LiCu2Sn (P6_3/mmc), compare: mixture
functional: DFT-PBEsol
volume in PBEsol: 14.72 Å³ per atom
formation energy in PBEsol: -0.199 eV per atom